Computed values

We ran GGA-PBE on CoScTe in F-43m, no. 216 and found that its volume of the conventional unit cell (Z = 4) is 222.2 Å³. We ran r2SCAN+rVV10 on NiV$_{2}$S$_{4}$ in C2/m, no. 12 and found that its volume of the conventional unit cell is 203.9 Å³, its number of formula units Z is 2 and its volume per atom is 14.56 Å³.